First-principles data

When HgCdTeSe (R3m, no. 160) is calculated with Boltzmann equation in r2SCAN+rVV10 (remark: without scattering by electrons), the κL,max/κL,min at 300 K (r2SCAN, BTE) is 1.29, the lowest directional κL at 300 K (r2SCAN, phonon BTE) is 0.73 W/(m K) and the r²SCAN+rVV10 κl,avg at T = 300 K is 0.868 W/(m K).

We ran Boltzmann equation in r2SCAN on GdBiO3 (R-3, no. 148) (remark: without scattering by spins) and found that its κL,max/κL,min at 300 K (r2SCAN, BTE) is 1.19, its lowest directional κL at 300 K (r2SCAN, phonon BTE) is 2.85 W/(m K) and its average lattice thermal conductivity at 300 K (r2SCAN) is 3.2 W/(m K).